DFT results

## AgCuAuI₄ in C2
OFR2 results
remark: doubtful: it includes the strain energy of another functional's geometry
ΔH_mix relative to AgCu₂I₄ (I4̄) and AgAu₂I₄ (I4̄): -2.923 meV atom⁻¹